cubic MgNi$_{4}$Cu (#216), neutral magnesium vacancy, Mg-rich limit / r²SCAN / ΔE$_{f}$ without atomic relaxation: 3.10 eV
orthorhombic Li$_{2}$SrPH (#63) / r²SCAN / m*$_{DOS}$ (electrons): 1.5 m_0 / N$_{C}$ (300 K): 4.5e+19 cm⁻³ / ΔE to next CB: 0.65 eV / hole effective mass: 0.60 m_0 / m$_{dh}$*: 0.83 m_0 / valence band effective density of states N$_{v}$ at 300 K: 1.9e+19 cm⁻³
orthorhombic CrIr$_{2}$V$_{3}$O$_{12}$ (#44), temperature: 300, grain: 50 / r²SCAN+U / Γ$_{4ph}$/Γ$_{total}$ of heat-carrying phonons at 300 K (r2SCAN+U, BTE): 2.5 % / r2SCAN+U BTE phonon MFP at 50% thermal conductivity accumulation at 300 K: 235.4 nm / fraction of bulk lattice thermal conductivity retained at a grain size of 50 nm (300 K, r2SCAN+U): 28 %
trigonal Hf$_{3}$AuCN (#164) / r²SCAN / reflectance at 450 nm: 42 % / reflectance at 550 nm: 53 % / reflectance at 633 nm: 57 % / reflectance at 650 nm: 58 %
monoclinic AgPd$_{2}$Te$_{2}$ (#12) / r²SCAN / ω$_{p}$: 5.19 eV / RMS Fermi velocity: 5.59 ×10⁵ m/s / resistivity–mean free path product (ρλ): 11.3 ×10⁻¹⁶ Ω m² / lowest Drude plasma frequency: 5.01 eV / ω$_{p}$,max: 5.52 eV / ρλ product along the best axis: 11.2 ×10⁻¹⁶ Ω m²
Rb3Tl3GeO8 (R-3m) / r²SCAN / calculated E$_{g}$ (direct): 1.31 eV / calculated band gap in the presence of spin-orbit coupling: 1.20 eV
hexagonal Ta$_{2}$V$_{3}$Sn (#194) / r²SCAN / C11: 237 GPa / C12: 140 GPa / C13: 156 GPa / C33: 326 GPa / C44: 42.2 GPa
trigonal La$_{2}$Au$_{2}$SnGe (#156) / r²SCAN / DOS(E$_{F}$): 0.16 per eV per atom
monoclinic bismuth iron molybdate / BLYP / volume: 15 Å³ per atom
orthorhombic MnPd$_{7}$ (#65) / r²SCAN / magnetic moment: 0.8 μ_B/atom
orthorhombic CuInTiSe$_{2}$S (#63) / r²SCAN / average Bader charge of Cu: 0.42 e / average Bader charge of In: 0.78 e / average Bader charge of Ti: 1.72 e / average Bader charge of Se: -0.93 e / average Bader charge of S: -1.06 e
hexagonal Nb$_{6}$CrGa$_{2}$ (#189) / r²SCAN / DOS(E$_{F}$): 0.86 per eV per atom
triclinic LiAlSiTeSe$_{3}$ (#1) / r²SCAN+rVV10 / volume: 25 Å³ per atom
tetragonal TaSiTe (#129) / HSE06+D3(BJ) / calculated energy band gap: 0.0 eV
monoclinic lanthanum hafnate (#4) / r²SCAN / spontaneous polarisation: 3.2 μC cm⁻² / barrier height for polarisation switching, upper bound: 6.1 meV per atom / upper bound on the polar well depth: 3.4 meV per atom / upper limit on the intrinsic ferroelectric switching field E$_{sw}$: 73.6 MV/cm / energy of the nonpolar reference structure relative to the polar phase: 3.4 meV per atom
K3Na3PuI8 (R-3m) / r²SCAN+U / energy above the convex hull: 11 meV per atom / mass per unit volume: 3.86 g/cc